DFT results

hafnon (hafnium orthosilicate), B–Ti complex (B_Si–Ti_Hf); HSE06 hybrid DFT; binding energy (positive if they attract) (Fermi level at mid-gap) 0.21 eV; binding energy (positive if they attract) (Fermi level at the conduction band's bottom) -0.43 eV; binding energy (positive if they attract) (between neutral defects) 0.22 eV
CuAu-I ordered InGaAs₂, Si–vacancy complex (Si_In–V_Ga), ordered alloy structure; r2SCAN meta-GGA (remark: Si_In–v_Ga can rearrange into a lower defect; v_Ga can rearrange into a lower defect); binding energy (positive if they attract) (Si_In(+1) + v_Ga(-2) → Si_In–v_Ga(-1)) 0.65 eV; binding energy (positive if they attract) (Si_In(+1) + v_Ga(-3) → Si_In–v_Ga(-2)) 0.82 eV
wurtzite GaN (space group P63mc), Al on Ga's site next to Ca on Ga's site; HSE06 hybrid DFT; binding energy (positive if they attract) (Al_Ga(0) + Ca_Ga(+1) → Al_Ga–Ca_Ga(+1)) 0.07 eV; binding energy (positive if they attract) (Al_Ga(0) + Ca_Ga(0) → Al_Ga–Ca_Ga(0)) 0.05 eV; binding energy (positive if they attract) (Al_Ga(0) + Ca_Ga(-1) → Al_Ga–Ca_Ga(-1)) 0.05 eV
silicon, Sb–H complex (Sb_Si–Hᵢ); HSE06 hybrid DFT; binding energy (positive if they attract) (Sb_Si(+1) + H_i(+1) → Sb_Si–H_i(+2)) -0.44 eV; binding energy (positive if they attract) (Sb_Si(+1) + H_i(-1) → Sb_Si–H_i(0)) 1.04 eV